Simulation summary

compound	space group	functional	result
Fe2CoPtNi4	Pmmm	EAM (force field)	volume of the unit cell 90.74 Å³; number of atoms in the cell 8
tetragonal lead titanium tantalum oxide Pb2TiTaO6	P4/mmm, No. 123	DFT (PBEsol)	volume of the unit cell 127.0 Å³; number of formula units Z 1
hexagonal TaSeS	P-6m2, No. 187	PBE+D3(BJ)	volume of the unit cell 241.7 Å³; number of atoms in the cell 12; volume per atom 20.14 Å³
trigonal SiC	P-3m1, No. 164	DFT (PBEsol)	volume of the unit cell 85.27 Å³; number of atoms in the cell 8
rucklidgeite (PbBi2Te4)	R-3m	DFT-LDA	volume of the unit cell (hexagonal axes) 690.4 Å³; number of atoms in the cell 21
trigonal lanthanum lutetium oxide La3LuO6	P3m1, No. 156	MACE-MPA-0 (machine-learned potential)	volume of the unit cell (Z = 1) 155.7 Å³
tetragonal indium sulfide In2S3	I41/amd, No. 141	DFT-LDA	volume of the unit cell 1844 Å³; number of formula units Z 16
Cd4SeS2Te	Pm	r2SCAN meta-GGA	volume of the unit cell 228.1 Å³; number of formula units Z 1
rhombohedral Sc4Pd3In intermetallic	R-3m, No. 166	DFT (PBEsol)	volume of the unit cell (hexagonal axes) 443.5 Å³; number of formula units Z 3
ilmenite-type LiAsO3	-	DFT (PBEsol)	volume of the unit cell (hexagonal axes) 289.3 Å³; number of atoms in the cell 30; volume per atom 9.643 Å³
Mn5Co6Si	Immm	r2SCAN meta-GGA	volume of the unit cell 270.5 Å³; number of atoms in the cell 24
hexagonal cesium chromium fluoride CsCrF4	P-62m, No. 189	r2SCAN+U	volume of the unit cell (Z = 3) 310.3 Å³
tetragonal beryllium cadmium mercury telluride BeCdHg2Te4	I-4, No. 82	DFT (PBEsol)	volume of the unit cell 492.4 Å³; number of atoms in the cell 16
Ti6InGaSe	F-43m	DFT (PBEsol)	volume of the unit cell 641.7 Å³; number of formula units Z 4
Li3TaO4	I4/mmm	DFT (PBE)	volume of the unit cell (Z = 2) 148.2 Å³
tetragonal HfPd7Ga2 intermetallic	I4/mmm, No. 139	r2SCAN meta-GGA	volume of the unit cell 321.6 Å³; number of atoms in the cell 20; volume per atom 16.08 Å³